Computed values

Q: What does DFT (r2SCAN) give for AgPtO3 (P-1)?
A: The unit-cell volume is 126.5 Å³ and the number of atoms in the cell is 10.

Q: What does DFT-PBEsol give for La2AsSe (Pmmn)?
A: The unit cell volume (Z = 2) is 223.4 Å³.

Q: What does DFT (r2SCAN) give for AgAl7 (Pmmm)?
A: The unit cell volume is 129.4 Å³ and the number of atoms in the cell is 8.

Task: estimate the DFT (r2SCAN) result for TiSi4C5 (R3m).
Answer: volume of the conventional unit cell (hexagonal axes, Z = 3) 326.3 Å³ and volume per atom 10.88 Å³

Task: estimate the DFT-PBEsol result for Sc2NiIn (Fm-3m).
Answer: volume of the unit cell (Z = 4) 297.9 Å³ and volume per atom 18.62 Å³

Task: estimate the DFT-PBEsol result for AuIn (P63/mmc).
Answer: unit-cell volume 87.57 Å³ and number of formula units Z 2

Task: estimate the DFT-PBEsol result for palladium tetrafluoride (PdF4) (Fdd2).
Answer: unit cell volume (40 atoms) 510.3 Å³ and volume per atom 12.76 Å³

Task: estimate the DFT (LDA) result for MnFePtNi (P4mm) (remark: doubtful: it relaxed to a cell whose proportions differ from the given one's by over 8%).
Answer: volume of the conventional unit cell (Z = 1) 46.46 Å³

Q: What does DFT (r2SCAN) give for Rb2NiAs2 (Pnma)?
A: The unit-cell volume (Z = 4) is 604.4 Å³.

Task: estimate the DFT (r2SCAN) result for GaAlInP3 (Cm).
Answer: cell volume 1060 Å³ and number of atoms in the cell 48

Task: estimate the vdW-DF result for IrCuO4 (Cmmm) (remark: doubtful).
Answer: unit cell volume (Z = 2) 135.5 Å³

Q: What does vdW-DF-cx give for Li2Ba7Pb2P12O40 (P-1)?
A: The volume of the conventional unit cell is 877.7 Å³, the number of atoms in the cell is 63 and the volume per atom is 13.93 Å³.

Task: estimate the MACE-MPA-0 (machine-learned potential) result for TiVCr4 (F-43m).
Answer: conventional cell volume (24 atoms) 313.9 Å³ and volume per atom 13.08 Å³

Task: estimate the DFT-PBE result for Ga4As3P (P-43m).
Answer: unit cell volume 186.2 Å³ and number of formula units Z 1

Task: estimate the DFT-PBEsol result for In2GaP2As (P3m1).
Answer: volume of the unit cell (6 atoms) 147.0 Å³ and volume per atom 24.50 Å³

Task: estimate the WC result for cubic perovskite rubidium magnesium chloride.
Answer: cell volume 126.1 Å³ and number of atoms in the cell 5

Task: estimate the hybrid DFT (HSE06) result for MgLu2IrO6 (R-3).
Answer: cell volume (hexagonal axes) 354.3 Å³ and number of formula units Z 3

Q: What does r²SCAN+rVV10 give for Sn4GeSeTe4 (R3m)?
A: The conventional cell volume (hexagonal axes) is 901.7 Å³, the number of formula units Z is 3 and the volume per atom is 30.06 Å³.

Task: estimate the MACE-MPA-0 (machine-learned potential) result for ZrTi7N8 (P2/m).
Answer: unit cell volume 158.5 Å³, number of formula units Z 1 and volume per atom 9.909 Å³

Q: What does PBE+D3(BJ) give for Bi4SSeTe4 (C2/m)?
A: The conventional cell volume is 623.9 Å³, the number of formula units Z is 2 and the volume per atom is 31.19 Å³.

Q: What does DFT (r2SCAN) give for Al5AsO9 (Cmc21)?
A: The cell volume is 681.6 Å³ and the number of formula units Z is 4.

Q: What does OFR2 give for ScPd4InGa2 (P4/mmm)?
A: The cell volume V is 126.0 Å³, the number of formula units Z is 1 and the volume per atom is 15.75 Å³.

Task: estimate the DFT-PBE result for CdSnSeTe (R3m).
Answer: volume of the conventional unit cell (hexagonal axes, 12 atoms) 338.9 Å³

Q: What does r²SCAN+rVV10 give for Hg3VO2F6 (R-3m)?
A: The unit cell volume (hexagonal axes) is 505.4 Å³ and the number of atoms in the cell is 36.

Q: What does DFT (r2SCAN) give for BaSrMgSi2O7 (P21)?
A: The unit cell volume (24 atoms) is 348.0 Å³.

Task: estimate the r²SCAN+rVV10 result for SmMnSi (P4/nmm).
Answer: volume of the unit cell (6 atoms) 120.5 Å³

Q: What does DFT (r2SCAN) give for GaReO5 (P212121)?
A: The unit-cell volume is 439.3 Å³, the number of formula units Z is 4 and the volume per atom is 15.69 Å³.

Q: What does DFT (r2SCAN) give for LiCaSb (Pnma)?
A: The volume of the unit cell is 295.8 Å³ and the number of atoms in the cell is 12.

Q: What does DFT (r2SCAN) give for NaBaFe2O6 (Fm-3m)?
A: The unit cell volume (Z = 4) is 450.8 Å³.

Q: What does DFT (r2SCAN) give for Mg4Te3Se (P-4m2)?
A: The unit cell volume is 254.1 Å³ and the number of formula units Z is 1.

Task: estimate the r²SCAN+rVV10 result for Ge3SSe2Te3 (P3m1).
Answer: cell volume (Z = 1) 225.0 Å³

Task: estimate the DFT (r2SCAN) result for CsK2PdF5 (P4/mbm).
Answer: unit-cell volume 332.5 Å³ and number of atoms in the cell 18